CmPt$_{2}$(100) (Fd$\bar{3}$m), top layer half a layer of Cm, then 2 Pt
functional: r2SCAN
outer atoms move out from slab middle (Cm): -0.21 Å